With r2SCAN+rVV10, we obtain for P-3m1 CaMg2N2 (0001)/R-3m CdCN2 (01-12), fit 2 a work of interfacial separation of 0.866 J/m^2, a shortest nearest-neighbor distance across the interface of 2.14 Å and an interface dipole (ID) of -1.06 eV.
With PBEsol+DMFT, we obtain for W2MoSe6 (space group P-6m2) (-1.5% biaxial strain in the (0001) plane) a largest persistent d-electron local moment in the paramagnet of 0.000 μ_B and a largest unscreened (instantaneous) d-shell local moment of 1.743 μ_B.
With DFT (r2SCAN), we obtain for hexagonal Sc5Si3 (space group P6_3/mcm) (no spin) a density of 3.27 g/cm^3, an energy of cohesion of 5.08 eV atom⁻¹ and a DOS(E_F) of 0.603 per eV per atom. Experiment gives Sc5Si3 (P63/mcm) a density of 3.299 g/cm³ (X-ray).
With HSE06+BSE, we obtain for orthorhombic Rb2P2SO5 (space group Imm2) a binding energy E_bind of the lowest momentum-direct exciton of 2.269 eV and a n(589 nm) with excitonic effects of 1.689.
With DFT (r2SCAN), we obtain for monoclinic CaMg11Zn (space group C2/m) a real part of the dielectric constant at a wavelength of 633 nm of -27 and an imaginary part of the dielectric function at 633 nm of 15.
With DFT (r2SCAN), we obtain for NbAu2Zn3 (space group P4/mmm) a bulk modulus K of 142 GPa.
With DFT (r2SCAN), we obtain for KAgHgS2 (space group C2/m) (-1.5% biaxial strain in the (010) plane) a calculated smallest direct gap of 0.644 eV.
Calculations on tetragonal Pd5CuAg2 (space group I4/mmm) with DFT (r2SCAN) yield a CIELAB lightness L* of 82, an a* (CIELAB colour) of 1, a CIELAB b* of 6 and a chroma C* of 6.
With DFT (r2SCAN), we obtain for orthorhombic CaAg (space group Pnma) an elastic tensor component C44 of 22.1 GPa, an elastic tensor component C55 of 14.5 GPa and an elastic tensor component C66 of 23.9 GPa.
With DFT (r2SCAN), we obtain for CaLaIr2Al (space group Imm2) an absolute value of the nuclear quadrupole coupling constant of lanthanum of 60.4 MHz, a highest nuclear quadrupole resonance frequency of lanthanum of 12.7 MHz, an electric field gradient V_zz at Al of 4.84 ×10²¹ V/m², a η_Q(Al) of 0.41, an absolute value of the nuclear quadrupole coupling constant of aluminum of 17.2 MHz and a highest nuclear quadrupole resonance frequency of aluminum of 4.99 MHz.
With MS-PBEl, we obtain for silver-site indium (In_{Ag}) (site 1 of 3) in orthorhombic Ba2Ag4Ga3Al (space group C222) (1 in 12) an average DOS within approximately ±0.4 eV of the Fermi level of 0.530 states/eV per atom.
Calculations on monoclinic MgPd2In6 (space group C2/m) with DFT (r2SCAN) yield a n(Pd 4d) per atom summed over filled states of 9.4, a palladium 4d band centre (filled states only, Fermi level at zero) of -3.58 eV, a n(In 5s) per atom summed over filled states of 1.2, an indium 5s band centre (filled states only, Fermi level at zero) of -5.34 eV, a n(In 5p) per atom summed over filled states of 2.0 and an indium 5p band centre (filled states only, Fermi level at zero) of -3.25 eV.